Simulation summary

## CePbRb<sub>2</sub>O<sub>4</sub> (P2/m, #10)
r2SCAN + SOC results
magnitude of the valence-band spin splitting: 0.00 meV
α (VB spin splitting): 0.00 eV Å
spin splitting of the conduction band: 0.00 meV
conduction-band spin-splitting coefficient α: 0.00 eV Å

## Mg<sub>48</sub>Si<sub>34</sub>O<sub>147</sub>H<sub>62</sub> (Pm, #6)
r2SCAN+rVV10 results
ΔE<sub>f</sub>: -2.49 eV/atom
observed: formation enthalpy = -2.5267 eV/atom (antigorite, 298 K, natural sample A, slight iron content, drop solution calorimetry)

## Ti<sub>2</sub>Ta<sub>2</sub>GeSi (P4mm, #99), [110]–[001] shear strain: +2.25%
PET-OMAD-S (machine-learned potential) results
strain energy E<sub>s</sub>: 1.467 meV per atom
shear stress: 1.390 GPa

## lanthanum oxide, silver hopping between interstitial positions, hexagonal, +1 charge state
DFT-HSE06 results
remark: this method missed its lab check
energy barrier for diffusion within the (0 0 1) plane: 0.72 eV